Calculated properties

crystal	symmetry	functional	result
GeH₂At₂	C2/m, monoclinic	r2SCAN shifted to the HSE06 gap with spin–orbit coupling	index of refraction for c-polarized light (589 nm) 2.90; refractive index n_a at 589 nm 4.63; n_b(589 nm) 4.64
LaAlF₆	Fm3̄m, cubic	r²SCAN	C11 215 GPa; C12 23.0 GPa; C44 12.5 GPa